Simulation summary

Calculations on the BiTl/HfO2 interface with r2SCAN (remark: a learned potential made the glass) yield a work function of the metal surface exposed by separating the interface of 3.572 eV and an unrelaxed interfacial separation energy per unit area of 0.319 J m⁻².
With r2SCAN+U+rVV10, we obtain for trigonal AgPbMnBr6 (No. 149) a bandgap calculated with spin–orbit coupling (SOC) of 0.00 eV.
With r2SCAN, we obtain for TlMnVSe3 (Cmcm) a formation energy per atom of -0.80 eV atom⁻¹.
With r2SCAN, we obtain for Ta2Nb3V2N7 (P3m1) a formation energy per atom of -1.32 eV atom⁻¹.
Calculations on orthorhombic lanthanum aluminum oxide (LaAlO3) (No. 74) (temp. 600 K) with r2SCAN yield a median mean free path Λ of thermal energy carriers of 1.8 nm, a median velocity of the phonons responsible for heat conduction of 3.7 km/s and a τ_median of heat-conducting phonons of 0.47 ps.
Calculations on tetragonal MnRuSi2 (No. 123) with r2SCAN yield a shear modulus of 107 GPa, an E-modulus of 281 GPa, a Poisson's ratio (μ) of 0.32, a mass per unit volume of 7.67 g/cm3, a bulk modulus (K) of 259 GPa and a universal anisotropy index A^U of 0.40.
Calculations on monoclinic Cu2HgSnSeS3 (No. 8) with HSE06 with spin–orbit coupling yield an effective mass of holes m_h along the highest-mass direction of 1.2 m0, a hole DOS mass m_dh of 1.0 m0 and a hole effective density of states (Nv) at 300 K of 2.6e+19 per cm³.
With r2SCAN+rVV10, we obtain for orthorhombic HgBiAs (No. 63) a density of states at the Fermi level of 0.32 per eV per atom.
Calculations on NaSmMgCl6 (P-31c) with HSE06 (remark: 4f levels left out) yield a calculated band gap of 6.16 eV.
Calculations on hexagonal Ca2Ni6P3 (No. 189) with r2SCAN yield a d_NN(Ni–P) of 2.22 Å and a d_NN(Ca–Ni) of 2.81 Å.
With r2SCAN+rVV10 shifted to the HSE06 gap, we obtain for fcc argon a direct-transition absorption onset at α = 10 × 10⁴ cm⁻¹ of 10.91 eV, an α_dir(589 nm) of 0.00 per μm and an ideal solar conversion efficiency of a 0.5 micron thick PV cell without phonon-assisted absorption of 0.0 %.
Calculations on KAg3VSe4 (P-43m) with r2SCAN+rVV10 yield a d_NN(V–Se) of 2.38 Å, a d_NN(Ag–Se) of 2.64 Å and a d_NN(K–Se) of 3.10 Å.
With r2SCAN+rVV10, we obtain for monoclinic Cu2ZnSnTe3Se (No. 8) an elongation of the Wulff shape of 1.02, an equilibrium crystal shape (ECS) flatness of 1.084, a surface area fraction of the dominant form on the equilibrium crystal shape of 20 %, a weighted surface energy of the Wulff shape of 0.50 J m⁻², a formation energy of a 5 nm nanoparticle of -0.185 eV atom⁻¹ and an ECS sphericity of 0.95.
Calculations on trigonal ordered AgGa0.5Al0.5O2 (No. 164) with r2SCAN yield a number of electrons in occupied 4d states per Ag atom of 9.7, a mean energy of the filled silver 4d states measured from the valence band edge of -3.30 eV, a number of electrons in occupied 4s states per Ga atom of 0.5, a mean energy of the filled gallium 4s states measured from the valence band edge of -6.49 eV, a number of electrons in occupied 4p states per Ga atom of 0.7 and a mean energy of the filled gallium 4p states measured from the valence band edge of -4.51 eV.
With PET-OMat-S (machine-learned potential), we obtain for orthorhombic ordered ZnS0.5Se0.5 (No. 31) a formation energy per atom of -0.76 eV atom⁻¹.
Calculations on (NH4)2B12H12 (Fm-3) with r2SCAN+rVV10 (remark: has imaginary modes; without LO-TO splitting) yield a top zone-centre optical mode of 3405 cm^-1.